First-principles data

With MACE-MPA-0 (machine-learned potential), we obtain for Ca2MgWO6 in P21/c a volume of the conventional unit cell of 241.8 Å³ and a number of atoms in the cell of 20.

Calculations on Sr$_{4}$CeHfO$_{8}$ in P2/m with r²SCAN yield a unit cell volume of 218.5 Å³, a number of atoms in the cell of 14 and a volume per atom of 15.61 Å³.

With vdW-DF3-opt2, we obtain for Li$_{3}$SbSe$_{4}$ in I-42m a unit cell volume (Z = 2) of 400.5 Å³ and a volume per atom of 25.03 Å³.

Calculations on Co3GeSi4 in R3 with GGA-PBEsol yield a conventional cell volume (hexagonal axes, 24 atoms) of 287.8 Å³.

Calculations on Zr$_{2}$MnOs in Fm-3m with r²SCAN yield a conventional cell volume (16 atoms) of 287.4 Å³.

Calculations on Ti$_{2}$IrGa in Cmmm with r²SCAN yield a volume of the conventional unit cell of 121.0 Å³, a number of atoms in the cell of 8 and a volume per atom of 15.12 Å³.

With MACE-MPA-0 (machine-learned potential), we obtain for Mg$_{2}$CdZn$_{3}$O$_{6}$ in P3m1 a conventional cell volume (Z = 1) of 126.4 Å³ and a volume per atom of 10.53 Å³.

Calculations on TiIrAl in P6$_{3}$/mmc with GGA-PBE yield a volume of the conventional unit cell (6 atoms) of 90.06 Å³.